Calculated properties

r²SCAN predicts that Sr2MgRhO6 (I4/m) has a per-axis rms displacement of Sr atoms from equilibrium at 298 K of 0.086 Å, a per-axis rms displacement of Mg atoms from equilibrium at 298 K of 0.067 Å, a per-axis rms displacement of Rh atoms from equilibrium at 298 K of 0.054 Å and a per-axis rms displacement of O atoms from equilibrium at 298 K of 0.097 Å.

r²SCAN+U gives La3FeO6 (Cmc21) a per-axis rms displacement of La atoms from equilibrium at 298 K of 0.073 Å, a per-axis rms displacement of Fe atoms from equilibrium at 298 K of 0.074 Å and a per-axis rms displacement of O atoms from equilibrium at 298 K of 0.090 Å.

r²SCAN gives perovskite LaTmO₃ a per-axis rms displacement of La atoms from equilibrium at 298 K of 0.078 Å, a per-axis rms displacement of Tm atoms from equilibrium at 298 K of 0.063 Å and a per-axis rms displacement of O atoms from equilibrium at 298 K of 0.095 Å.

r²SCAN predicts that ZnInAlO4 (Cmcm) has a per-axis rms displacement of Zn atoms from equilibrium at 298 K of 0.085 Å, a per-axis rms displacement of In atoms from equilibrium at 298 K of 0.064 Å, a per-axis rms displacement of Al atoms from equilibrium at 298 K of 0.065 Å and a per-axis rms displacement of O atoms from equilibrium at 298 K of 0.077 Å.